Calculated properties

Formula	Symmetry	Theory	Volume of the conventional unit cell [Å³]	Number of formula units Z
hexagonal InGaTe2	P63mc	PBE+D3(BJ)	260.6	2